DFT results

At the r2SCAN, harmonic level, Cr6O11 (P-1) (element: O) shows a lowest optical phonon at Γ (negative if imaginary) by r2SCAN of 141 cm⁻¹, a highest phonon at Γ without the LO shift by r2SCAN of 661 cm⁻¹, a lowest phonon among the waves that double the cell (negative if imaginary) by r2SCAN of 75 cm⁻¹, a most imaginary phonon (negative, or 0 if there is none) by r2SCAN of 0 cm⁻¹, a top of the phonon spectrum by r2SCAN of 667 cm⁻¹ and a mean phonon frequency by r2SCAN of 413 cm⁻¹.
According to r2SCAN+rVV10, harmonic, Cs2AgAu (Fm-3m) (element: Ag) has a lowest optical phonon at Γ (negative if imaginary) by r2SCAN of 39 cm⁻¹, a highest phonon at Γ without the LO shift by r2SCAN of 67 cm⁻¹, a lowest phonon among the waves that double the cell (negative if imaginary) by r2SCAN of 10 cm⁻¹, a most imaginary phonon (negative, or 0 if there is none) by r2SCAN of 0 cm⁻¹, a top of the phonon spectrum by r2SCAN of 77 cm⁻¹ and a mean phonon frequency by r2SCAN of 47 cm⁻¹.